Calculated properties

At the PET-OMat-S (machine-learned potential) level, monoclinic Pd2F5 (palladium fluoride) in C2/c shows an atomic volume of 14 A^3/atom.
According to r2SCAN meta-GGA, tetragonal Ba2TaO4 (barium tantalum oxide) in I4/mmm has a vib. free energy (50 K) of 48 meV atom⁻¹, a vib. free energy (100 K) of 45 meV atom⁻¹, a vib. free energy (200 K) of 31 meV atom⁻¹, a vib. free energy (298 K) of 8 meV atom⁻¹, a vib. free energy (600 K) of -102 meV atom⁻¹ and a vib. free energy (1000 K) of -306 meV atom⁻¹.
At the r2SCAN meta-GGA level, tetragonal Zr-Ti-Ga compound ZrTi2Ga in P4/mmm shows an ε″ (interband, 3 eV) of 13 and an ε″ (interband, 5 eV) of 8.6.
At the r2SCAN meta-GGA level, Ca2MnTe3 in Cmcm shows an average spin moment per Mn atom including induced moments of 4.9 Bohr magnetons.
At the r2SCAN+rVV10 level, monoclinic LaPS4 in P21/c shows an effective mass of electrons of 1.20 m0.
According to the RPA on a second structure type (on r2SCAN's orbitals), rhombohedral NaScS2 (sodium scandium sulfide) in R-3m has a relative energy ΔE of the chalcopyrite structure (RPA) of 264 meV atom⁻¹ and an unsigned energy difference vs. the chalcopyrite structure (RPA) of 264 meV atom⁻¹.
At the r2SCAN+SOC level, the (110) surface of tetragonal Sc-Ru-Pd compound Sc5RuPd4 in P4/mmm (9.1 Å slab) (remark: doubtful: it includes the strain energy of another functional's geometry) shows a surface formation energy of 1.5 J m-2.
According to r2SCAN with HSE06 band edges, the point defect Ga_S in orthorhombic AgGaS2 (silver gallium sulfide) in Pna21 (Wyck. 4a, frac. coords. 0.1 0.14 0.61, most defect-favoring growth limit) (remark: further charges may be stable) has an energy of defect formation with the Fermi level at the gap centre of 2.67 eV.
According to HSEsol, a (001) film of DyTiGe (about 8 Å thick, with Lu for the outermost Dy) has an electronic DOS in a window of about ±0.2 eV centered on the Fermi energy of 0.453 states/eV per atom.
At the r2SCAN meta-GGA level, monoclinic Ru-Rh-Pt compound Ru4Rh3Pt2 in C2/m (remark: metallic, and in good metals electrons carry most of the heat) shows a ratio of bulk to shear moduli (K/G) of 1.69, a speed of sound (longitudinal) of 6.09 km s⁻¹, a transverse elastic wave velocity vt of 3.50 km s⁻¹, an average elastic wave velocity vm of 3.89 km s⁻¹, a Debye temp. of 481 K and a minimum phonon thermal conductivity of 1.3 W/m·K.
According to r2SCAN meta-GGA, tetragonal Ba-Au-Ga compound Ba2AuGa7 in P-4m2 has a Ba 5d contribution to N(EF) in states per eV per Ba atom of 0.38, an Au 5d contribution to N(EF) in states per eV per Au atom of 0.12, a Ga 4s contribution to N(EF) in states per eV per Ga atom of 0.047 and a Ga 4p contribution to N(EF) in states per eV per Ga atom of 0.30.
At the SevenNet-l3i5 (machine-learned potential) level, PdCo4 in C2/m shows an atomic volume of 12 A^3/atom.
At the r2SCAN with HSE06 band edges level, Fe3Ta on amorphous ZrO2 (remark: a learned potential made the glass; doubtful) shows a hole injection barrier of 3.89 eV.
At the r2SCAN meta-GGA level, monoclinic Li2Sc2TiS6 (lithium scandium titanium sulfide) in C2/m shows an electron occupation of the 3d subshell per scandium atom of 1.6, an electron occupation of the 3d subshell per titanium atom of 2.5, an electron occupation of the 3p subshell per sulfur atom of 4.8 and a centre of gravity of the occupied S 3p states with respect to the top of the valence band of -2.35 eV.
At the r2SCAN+U level, SrZn2MnF8 in I-4 shows a ΔEf of -3.1 eV per atom.
At the r2SCAN with HSE06 band edges level, Sc on Mg's site in MgS in R3m (site 3a at 0 0 0.22) (remark: further charges may be stable) shows a number of singly occupied orbitals in the +1 charge state of 0.00 and a number of singly occupied orbitals in the 0 charge state of 1.
According to r2SCAN meta-GGA, tetragonal Sr2Ni4InSb3 (strontium nickel indium antimonide) in P-4m2 has an ε″ (interband, 3 eV) of 6.6 and an ε″ (interband, 5 eV) of 6.6.
According to r2SCAN meta-GGA, Ti3Rh in Immm has an EFG Vzz (Rh) of 6.67 ×10²¹ V/m² and a rhodium electric field gradient (EFG) asymmetry parameter of 0.38.
According to r2SCAN meta-GGA, the (001) surface of tetragonal Y-Cu compound Y5Cu3 in P4/mmm (terminated by Y over Cu and Y) has an average surface energy of 0.90 J m-2 and a mean tensile surface stress τ (in-plane average) of 0.4 N/m.
According to r2SCAN+SOC, orthorhombic BaCaMgSb2 (barium calcium magnesium antimonide) in Cmc21 (remark: The undoped crystal's own electrons and holes change the coefficient by 10 μV/K or more up to 10¹⁸ per cm³ at 600 K and up to 10¹⁹ at 900 K, and the second set's often at heavier doping and lower temperature too. Those values hang on the gap, and on giving electrons and holes the same relaxation time. r2SCAN usually makes a gap too narrow. HSE06 gives these bands a gap of 0.63 eV) has a Sc (undoped, 300 K) of 595 μV/K, a Sc (undoped, 600 K) of 334 μV/K and a Sc (undoped, 900 K) of 240 μV/K.
According to r2SCAN meta-GGA, orthorhombic CaBi2TaO8 (calcium bismuth tantalum oxide) in Cmmm has a Bi quadrupolar coupling constant CQ (absolute value) of 174 MHz, a highest-frequency Bi NQR line of 28.5 MHz, an EFG Vzz (Ta) of 24.2 ×10²¹ V/m², a tantalum electric field gradient (EFG) asymmetry parameter of 0.37, a Ta quadrupolar coupling constant CQ (absolute value) of 1853 MHz and a highest-frequency Ta NQR line of 392 MHz.
At the vdW-DF3-opt1 level, VTiSiC3 in P3m1 (+3.6% shear strain between [11-20] and [1-100]) shows an electronic DOS in a window of about ±0.2 eV centered on the Fermi energy of 0.435 states/eV per atom.
According to r2SCAN meta-GGA, orthorhombic Mg2SnGeN4 in Pmn21 (remark: signs depend on the cell's orientation) has a clamped-ion electro-optic coefficient r33 of -0.07 pm/V, a clamped-ion electro-optic coefficient r23 of -0.20 pm/V, a clamped-ion electro-optic coefficient r13 of -0.07 pm/V, a clamped-ion electro-optic coefficient r51 of -0.07 pm/V and a clamped-ion electro-optic coefficient r42 of -0.18 pm/V.
At the r2SCAN+rVV10 level, LaBi3S6 in P21/m (at 600 K) shows a lattice thermal conductivity of 0.87 W/m·K, a κ_lat without phonon-isotope scattering of 0.87 W/m·K, a lattice contribution to the thermal conductivity with 100 nm grains of 0.78 W/m·K, a phonon thermal diffusivity Dph of 0.55 mm²/s, a ρc_v of 1.57 MJ/(m³ K) and a heat-capacity-weighted relative anharmonic linewidth (% of phonon frequency) of 7.6.